First-principles data

| formula | symmetry | system | functional | remark | result |
|---|---|---|---|---|---|
| CuCoPtS4 | #74 | calculated at 300 K | r²SCAN | - | κ_L,a 20 W m⁻¹ K⁻¹; κ_ph ∥ b 23 W m⁻¹ K⁻¹; lattice part of the thermal conductivity along c 19 W m⁻¹ K⁻¹ |
| Ba2P2O7 | #62 | calculated at 300 K | r²SCAN | - | lattice thermal conductivity 1.4 W m⁻¹ K⁻¹; k_L (no isotope scattering) 1.4 W m⁻¹ K⁻¹; lattice thermal conductivity including grain-boundary scattering (100 nm grains) 1.1 W m⁻¹ K⁻¹; thermal diffusivity due to phonons 0.80 mm²/s; volumetric specific heat at constant volume 1.73 MJ/(m³ K); heat-capacity-weighted phonon–phonon linewidth in per cent of frequency 3.1 |
| Na3Fe(PO4)2 | C2/c | at 300 K | r2SCAN+U | - | κ_L,a 2.1 W m⁻¹ K⁻¹; κ_ph ∥ b 1.9 W m⁻¹ K⁻¹; lattice part of the thermal conductivity along c 1.6 W m⁻¹ K⁻¹ |
| LiRhS4 | #14 | calculated at 300 K | r²SCAN | - | lattice thermal conductivity 15 W m⁻¹ K⁻¹; k_L (no isotope scattering) 15 W m⁻¹ K⁻¹; lattice thermal conductivity including grain-boundary scattering (100 nm grains) 9.1 W m⁻¹ K⁻¹; thermal diffusivity due to phonons 6.9 mm²/s; volumetric specific heat at constant volume 2.19 MJ/(m³ K); heat-capacity-weighted phonon–phonon linewidth in per cent of frequency 1.1 |
| Mn(PO4)F | #2 | calculated at 600 K | r2SCAN+U | - | lattice thermal conductivity 6.1 W m⁻¹ K⁻¹; k_L (no isotope scattering) 6.1 W m⁻¹ K⁻¹; lattice thermal conductivity including grain-boundary scattering (100 nm grains) 4.9 W m⁻¹ K⁻¹; thermal diffusivity due to phonons 1.9 mm²/s; volumetric specific heat at constant volume 3.24 MJ/(m³ K); heat-capacity-weighted phonon–phonon linewidth in per cent of frequency 2.5 |
| MgMnP4O12 | #15 | calculated at 600 K | r2SCAN+U | - | lattice thermal conductivity 1.3 W m⁻¹ K⁻¹; k_L (no isotope scattering) 1.3 W m⁻¹ K⁻¹; lattice thermal conductivity including grain-boundary scattering (100 nm grains) 1.2 W m⁻¹ K⁻¹; thermal diffusivity due to phonons 0.44 mm²/s; volumetric specific heat at constant volume 2.86 MJ/(m³ K) |
| Y2CuAuO4 | #187 | calculated at 300 K | r²SCAN | - | κ_L,a 11 W m⁻¹ K⁻¹; κ_ph ∥ b 11 W m⁻¹ K⁻¹; lattice part of the thermal conductivity along c 11 W m⁻¹ K⁻¹ |
| FeGa2Se4 | #111 | calculated at 300 K | r²SCAN | - | lattice thermal conductivity 11 W m⁻¹ K⁻¹; k_L (no isotope scattering) 11 W m⁻¹ K⁻¹; lattice thermal conductivity including grain-boundary scattering (100 nm grains) 5.5 W m⁻¹ K⁻¹; thermal diffusivity due to phonons 6.9 mm²/s; volumetric specific heat at constant volume 1.61 MJ/(m³ K); heat-capacity-weighted phonon–phonon linewidth in per cent of frequency 0.62 |
| LiVPO4 | Cmcm | at 600 K | r2SCAN+U | - | κ_L,a 7.2 W m⁻¹ K⁻¹; κ_ph ∥ b 6.4 W m⁻¹ K⁻¹; lattice part of the thermal conductivity along c 7.1 W m⁻¹ K⁻¹ |
| CsPt(SO4)2 | #2 | calculated at 300 K | r²SCAN | - | κ_ph ∥ b 0.61 W m⁻¹ K⁻¹; lattice part of the thermal conductivity along c 0.95 W m⁻¹ K⁻¹ |
| AgInSnS4 | #74 | calculated at 600 K | r²SCAN | - | lattice thermal conductivity 1.1 W m⁻¹ K⁻¹; k_L (no isotope scattering) 1.1 W m⁻¹ K⁻¹; lattice thermal conductivity including grain-boundary scattering (100 nm grains) 0.91 W m⁻¹ K⁻¹; thermal diffusivity due to phonons 0.64 mm²/s; volumetric specific heat at constant volume 1.79 MJ/(m³ K); heat-capacity-weighted phonon–phonon linewidth in per cent of frequency 6.8 |
| ZrPN3 | #15 | calculated at 600 K | r²SCAN | - | κ_L,a 4.2 W m⁻¹ K⁻¹; κ_ph ∥ b 3.5 W m⁻¹ K⁻¹; lattice part of the thermal conductivity along c 5.7 W m⁻¹ K⁻¹ |
| NiCo2F6 | P42/mnm | at 300 K | r2SCAN+U | - | κ_L,a 9.0 W m⁻¹ K⁻¹; κ_ph ∥ b 9.0 W m⁻¹ K⁻¹; lattice part of the thermal conductivity along c 14 W m⁻¹ K⁻¹ |
| SrAu2Se2 | #141 | calculated at 300 K | r2SCAN+rVV10 | - | lattice thermal conductivity 1.2 W m⁻¹ K⁻¹; k_L (no isotope scattering) 1.2 W m⁻¹ K⁻¹; lattice thermal conductivity including grain-boundary scattering (100 nm grains) 1.1 W m⁻¹ K⁻¹; thermal diffusivity due to phonons 0.75 mm²/s; volumetric specific heat at constant volume 1.54 MJ/(m³ K); heat-capacity-weighted phonon–phonon linewidth in per cent of frequency 4.7 |
| Cu4PtO5 | #10 | calculated at 600 K | r²SCAN | - | κ_L,a 14 W m⁻¹ K⁻¹; κ_ph ∥ b 12 W m⁻¹ K⁻¹; lattice part of the thermal conductivity along c 14 W m⁻¹ K⁻¹ |
| Zn3BeO4 | #31 | calculated at 300 K | r²SCAN | - | κ_L,a 19 W m⁻¹ K⁻¹; κ_ph ∥ b 17 W m⁻¹ K⁻¹; lattice part of the thermal conductivity along c 22 W m⁻¹ K⁻¹ |
| BaSr2Mn2Si4O14 | #5 | calculated at 300 K | r2SCAN+U | - | lattice thermal conductivity 3.2 W m⁻¹ K⁻¹; k_L (no isotope scattering) 3.2 W m⁻¹ K⁻¹; lattice thermal conductivity including grain-boundary scattering (100 nm grains) 2.3 W m⁻¹ K⁻¹; thermal diffusivity due to phonons 1.4 mm²/s; volumetric specific heat at constant volume 2.25 MJ/(m³ K); heat-capacity-weighted phonon–phonon linewidth in per cent of frequency 1.8 |
| LiTa3O8 | #15 | calculated at 300 K | r²SCAN | - | κ_L,a 3.0 W m⁻¹ K⁻¹; κ_ph ∥ b 2.9 W m⁻¹ K⁻¹; lattice part of the thermal conductivity along c 4.1 W m⁻¹ K⁻¹ |
| Zn2AlCr3Se8 | #166 | calculated at 600 K | r²SCAN | - | lattice thermal conductivity 5.4 W m⁻¹ K⁻¹; k_L (no isotope scattering) 5.5 W m⁻¹ K⁻¹; lattice thermal conductivity including grain-boundary scattering (100 nm grains) 3.3 W m⁻¹ K⁻¹; thermal diffusivity due to phonons 2.8 mm²/s; volumetric specific heat at constant volume 1.94 MJ/(m³ K); heat-capacity-weighted phonon–phonon linewidth in per cent of frequency 2.0 |
| Y3MoO6 | #148 | calculated at 300 K | r2SCAN+U | - | lattice thermal conductivity 16 W m⁻¹ K⁻¹; k_L (no isotope scattering) 16 W m⁻¹ K⁻¹; lattice thermal conductivity including grain-boundary scattering (100 nm grains) 7.6 W m⁻¹ K⁻¹; thermal diffusivity due to phonons 6.7 mm²/s; volumetric specific heat at constant volume 2.33 MJ/(m³ K); heat-capacity-weighted phonon–phonon linewidth in per cent of frequency 1.1 |
| Zr2O(AsO4)2 | #64 | calculated at 600 K | r²SCAN | - | lattice thermal conductivity 2.0 W m⁻¹ K⁻¹; k_L (no isotope scattering) 2.0 W m⁻¹ K⁻¹; lattice thermal conductivity including grain-boundary scattering (100 nm grains) 1.9 W m⁻¹ K⁻¹; thermal diffusivity due to phonons 0.76 mm²/s; volumetric specific heat at constant volume 2.59 MJ/(m³ K); heat-capacity-weighted phonon–phonon linewidth in per cent of frequency 6.7 |
| antiperovskite Mn4N | #221 | calculated at 600 K | r²SCAN | metallic, and in good metals electrons carry most of the heat; the lattice part leaves out scattering by electrons, so may be too high | lattice thermal conductivity 8.8 W m⁻¹ K⁻¹; k_L (no isotope scattering) 8.8 W m⁻¹ K⁻¹; lattice thermal conductivity including grain-boundary scattering (100 nm grains) 7.1 W m⁻¹ K⁻¹; thermal diffusivity due to phonons 2.8 mm²/s; volumetric specific heat at constant volume 3.16 MJ/(m³ K); heat-capacity-weighted phonon–phonon linewidth in per cent of frequency 1.3 |
| Y2CF2 | #164 | calculated at 300 K | r²SCAN | - | κ_L,a 8.7 W m⁻¹ K⁻¹; κ_ph ∥ b 8.7 W m⁻¹ K⁻¹; lattice part of the thermal conductivity along c 5.4 W m⁻¹ K⁻¹ |
| DyTaO4 | #15 | calculated at 600 K | r²SCAN | - | lattice thermal conductivity 3.1 W m⁻¹ K⁻¹; k_L (no isotope scattering) 3.1 W m⁻¹ K⁻¹; lattice thermal conductivity including grain-boundary scattering (100 nm grains) 2.6 W m⁻¹ K⁻¹; thermal diffusivity due to phonons 1.0 mm²/s; volumetric specific heat at constant volume 3.13 MJ/(m³ K); heat-capacity-weighted phonon–phonon linewidth in per cent of frequency 4.7 |
| Ge(PO4)F | #62 | calculated at 600 K | r²SCAN | - | κ_L,a 4.4 W m⁻¹ K⁻¹; κ_ph ∥ b 5.8 W m⁻¹ K⁻¹; lattice part of the thermal conductivity along c 2.8 W m⁻¹ K⁻¹ |
| NaCe3GeS7 | #173 | calculated at 600 K | r²SCAN | - | κ_L,a 0.96 W m⁻¹ K⁻¹; κ_ph ∥ b 0.96 W m⁻¹ K⁻¹; lattice part of the thermal conductivity along c 1.3 W m⁻¹ K⁻¹ |
| SrRuIrO6 | #149 | calculated at 600 K | r²SCAN | - | κ_L,a 3.5 W m⁻¹ K⁻¹; κ_ph ∥ b 3.5 W m⁻¹ K⁻¹; lattice part of the thermal conductivity along c 1.7 W m⁻¹ K⁻¹ |
| La2ReO5 | #87 | calculated at 300 K | r²SCAN | - | lattice thermal conductivity 6.1 W m⁻¹ K⁻¹; k_L (no isotope scattering) 6.1 W m⁻¹ K⁻¹; lattice thermal conductivity including grain-boundary scattering (100 nm grains) 3.5 W m⁻¹ K⁻¹; thermal diffusivity due to phonons 2.7 mm²/s; volumetric specific heat at constant volume 2.24 MJ/(m³ K); heat-capacity-weighted phonon–phonon linewidth in per cent of frequency 2.7 |
| half-Heusler ScAuSn | #216 | calculated at 600 K | r²SCAN | - | lattice thermal conductivity 5.1 W m⁻¹ K⁻¹; k_L (no isotope scattering) 5.1 W m⁻¹ K⁻¹; lattice thermal conductivity including grain-boundary scattering (100 nm grains) 3.1 W m⁻¹ K⁻¹; thermal diffusivity due to phonons 2.8 mm²/s; volumetric specific heat at constant volume 1.82 MJ/(m³ K); heat-capacity-weighted phonon–phonon linewidth in per cent of frequency 1.5 |
| Sc3CrO6 | #148 | calculated at 300 K | r2SCAN+U | - | κ_L,a 19 W m⁻¹ K⁻¹; κ_ph ∥ b 19 W m⁻¹ K⁻¹; lattice part of the thermal conductivity along c 18 W m⁻¹ K⁻¹ |
| Fe12O13 | P1 | at 600 K | r2SCAN+U | - | κ_L,a 2.6 W m⁻¹ K⁻¹; κ_ph ∥ b 2.5 W m⁻¹ K⁻¹; lattice part of the thermal conductivity along c 2.4 W m⁻¹ K⁻¹ |
| BaLu2Te4 | #62 | calculated at 600 K | r2SCAN+rVV10 | - | κ_L,a 0.71 W m⁻¹ K⁻¹; κ_ph ∥ b 1.4 W m⁻¹ K⁻¹; lattice part of the thermal conductivity along c 0.82 W m⁻¹ K⁻¹ |